DFT results

At the r2SCAN level, La₂NiZrO₆ [R-3] (remark: not the ground state) shows a cell volume (hexagonal axes, 30 atoms) of 391.2 Å³.
At the PBE level, Ta2VO6 [Cmmm] shows a unit cell volume (36 atoms) of 417.7 Å³ and a volume per atom of 11.60 Å³.
According to r2SCAN+rVV10, CsRu(CN)₃ [R3m] has a conventional cell volume (hexagonal axes) of 419.8 Å³ and a number of formula units Z of 3.
According to PBEsol, Ca₃CuN₂S [P4/mmm] has a conventional cell volume of 121.3 Å³, a number of atoms in the cell of 7 and a volume per atom of 17.33 Å³.
According to SevenNet-l3i5 (machine-learned potential), Y4SbTe3S [Cm] has a volume of the unit cell of 555.3 Å³ and a number of formula units Z of 2.
At the PET-OMat-S (machine-learned potential) level, Ti₄ZrSiN₂ [P-6m2] shows a cell volume V of 110.1 Å³, a number of formula units Z of 1 and a volume per atom of 13.76 Å³.
According to PET-OMat-S (machine-learned potential), GaInAlN3 [Imm2] has a unit cell volume of 126.1 Å³ and a number of atoms in the cell of 12.
At the PET-OMat-S (machine-learned potential) level, CuAgSiSe₃ [P2₁] shows a unit cell volume of 279.3 Å³ and a number of atoms in the cell of 12.